Simulation summary

formula	space group	method	remark	net magnetic moment μ [Bohr magnetons per atom]
Na2TiF6 (sodium titanium fluoride)	#150	r2SCAN+rVV10	-	0.00
K1 P2 S6 Sb1	#7	DFT (r2SCAN)	-	0.00
Co1 F3 He1	#127	hybrid DFT (HSE06)	-	0.00
Cs2HgPt2Se4 (cesium mercury platinum selenide)	#69	DFT (r2SCAN)	-	0.00
CuCoO3 (copper cobalt oxide)	#155	r2SCAN+U	-	0.40
Hf3SnN (hafnium tin nitride)	#221	r2SCAN+rVV10	-	0.00
Rb-Au-Pb-Sn compound Rb3AuPb2Sn2	#59	r2SCAN+rVV10	-	0.00
CsSnAsSe4	P-1	r2SCAN+rVV10	-	0.00
LuPt2Te6 (lutetium platinum telluride)	#164	rev-vdW-DF2	-	0.00
La-Lu compound La4Lu	#87	DFT (r2SCAN)	-	0.00
TbRhH2 (terbium rhodium hydride)	#225	DFT (r2SCAN)	4f moments left out; the magnetic order is undecided	0.07
Ca2MgSi2O7	C2/c	hybrid DFT (HSE06)	-	0.00
In2GaAl5As8 (indium gallium aluminum arsenide)	#111	r2SCAN+rVV10	-	0.00
As3 Cd1 K1 O6	#146	DFT (r2SCAN)	-	0.00
YAuPb	F-43m	DFT (r2SCAN)	-	0.00
B2 H2 Na2 O5	#13	hybrid DFT (HSE06)	-	0.00